HSE06 run on ReIrGa4 (F222, orthorhombic) finished: theoretical bandgap energy = 1.44 eV
HSE06 run on GaSbH2Cl2 (Imm2, orthorhombic) finished: theoretical bandgap energy = 3.10 eV
GW (G₀W₀@PBEsol) run on BaTiO3 (Amm2), +1.5% uniaxial strain along [001] finished: theoretical bandgap energy = 3.94 eV [measured: unstrained BaTiO3 (tetragonal, P4mm): band gap 3.2 eV]
r²SCAN run on TiMoN (I-4m2, tetragonal) finished: theoretical bandgap energy = 0.00 eV